Computed values

- tetragonal AuPdMn2Sb2 in P-4m2: LDA (remark: another spin order may be lower) M_tot per f.u. 8.83 μ_B